Calculated properties

Compound & Space group & Theory & Result \\
\hline
1L HfS₂/Al(100) interface & - & r²SCAN+rVV10 & unrelaxed interfacial cleavage energy 0.407 J/m2; interfacial separation d_int 2.96 Å; WF of the contact 4.38 eV; change in E_vac after adding the 2D layer 0.755 eV \\
AgPtSbS3 & P212121 & r2SCAN & zz component of the Ag electric-field-gradient tensor in its principal axis system -5.54 ×10²¹ V/m²; quadrupole asymmetry parameter for silver 0.79; zz component of the Sb electric-field-gradient tensor in its principal axis system -27.6 ×10²¹ V/m²; quadrupole asymmetry parameter for antimony 0.52; unsigned quadrupole coupling constant (QCC) of Sb 363 MHz; highest-frequency Sb NQR line 104 MHz \\
FeIF₃ & P2₁/c & r²SCAN+U shifted to the HSE06 gap & computed energy difference ΔE (absorption onset minus band gap) 0.21 eV; direct-transition absorption onset at α = 10 × 10⁴ cm⁻¹ 3.01 eV; direct contribution to the absorption coefficient at 589 nm 0.031 per μm; ideal PCE at 0.5 μm absorber thickness (direct transitions only) 14.4 % \\
half-Heusler TmNiSb(110) deposited on cubic FeSi(110) & - & r²SCAN+rVV10 & W_sep 3.30 J/m2; shortest interatomic distance across the interface 2.31 Å; interfacial dipole shift -1.78 eV \\
cubic ZnSe(100)/monoclinic ZnAs₂(100) interface & - & r²SCAN+rVV10 with HSE06 band edges & band offset VBM(film) − VBM(substrate) -0.50 eV; band offset CBM(film) − CBM(substrate) 0.96 eV \\
Mg₆MnFeO₈ & P4/mmm & HSE06 & highest Mn on-site moment magnitude within atom-centered spheres 4.17 Bohr magnetons; highest Fe on-site moment magnitude within atom-centered spheres 3.40 Bohr magnetons \\
La2Au5Sn3 & C2/c & r2SCAN & formation energy per atom -0.65 eV atom⁻¹ \\
Hf2TiN3 & Immm & r2SCAN & formation energy per atom -1.89 eV atom⁻¹ \\
SrCa₂Ga & Cmcm & r2SCAN & K0 23 GPa \\
Y₄NiPd₃ & Pm & r2SCAN & intraband plasma frequency 3.63 eV; √⟨v_F²⟩ 3.98 ×10⁵ m/s; ρ0 × λ 15.7 ×10⁻¹⁶ Ω m²; lowest plasma frequency ωp 2.98 eV; ħω_p (max) 4.12 eV; best-axis ρλ 12.6 ×10⁻¹⁶ Ω m² \\
tetragonal Mo₂B(211) deposited on hexagonal LaBr₃(101̄1) & - & r²SCAN+rVV10 & shortest interatomic distance across the interface 2.64 Å; interfacial dipole shift -0.0688 eV \\
NiZnGe & F4̄3m & r2SCAN & average net Bader charge per Ni atom -0.41 e; average net Bader charge per Zn atom 0.39 e; average net Bader charge per Ge atom 0.02 e \\